## WCo2Ni (I4/mmm, No. 139)
r2SCAN results
total spin moment: 0.00 μB per formula unit